Calculated properties

HISS predicts that AlCoRhNi (Pmmm) (remark: doubtful) has a cell volume (4 atoms) of 51.07 Å³ and a volume per atom of 12.77 Å³.